DFT results

CaLa₃Co₃C₃ [Imm2]
functional: DFT-r2SCAN
magnetic moment: 0.04 μB per formula unit

Zr4Ni3Ir [Pmm2]
functional: DFT (LDA)
magnetic moment: 0.00 μB per formula unit

MnCrSe₂Br [Pnma]
functional: r2SCAN+rVV10
remark: the magnetic order is undecided
magnetic moment: 8.0 μB per formula unit

Ru₂RhCo₃ [P3m1]
functional: DFT-HSE06
remark: another spin order may be lower
magnetic moment: 6.24 μB per formula unit

CsLaSeS [P3m1]
functional: r2SCAN+rVV10
magnetic moment: 0.00 μB per formula unit

FeCo3Ni3Ge [P4mm]
functional: DFT-PBE
remark: another spin order may be lower
magnetic moment: 7.80 μB per formula unit

Tl₃(CO₃)F [P6₃/m]
functional: r2SCAN+rVV10
magnetic moment: 0.00 μB per formula unit

NbRu₂Al₆ [Fmmm]
functional: DFT-r2SCAN
remark: another spin order may be lower
magnetic moment: 2.50 μB per formula unit

MnIrPt6 [I4/mmm]
functional: MS0
magnetic moment: 0.00 μB per formula unit

Eu₂TeI₂ [R3̄m]
functional: r2SCAN+rVV10
magnetic moment: 14.0 μB per formula unit

NiCr₂ZrO₆ [Pc]
functional: r2SCAN+U
magnetic moment: 1.0 μB per formula unit

Ba₂FeSbO₆ [P4/mmm]
functional: DFT-r2SCAN
magnetic moment: 0.00 μB per formula unit

CsRu₄GaAl₂Ge [P4/nmm]
functional: r2SCAN+rVV10
magnetic moment: 0.00 μB per formula unit

CaCu₇O₈ [P4₂/m]
functional: r2SCAN+U
magnetic moment: 1.00 μB per formula unit

InSb₃Te₆ [R3̄m]
functional: rev-vdW-DF2
magnetic moment: 0.00 μB per formula unit

Fe5Co4Ni [P4/mmm]
functional: DFT-PBEsol
remark: another spin order may be lower
magnetic moment: 21.73 μB per formula unit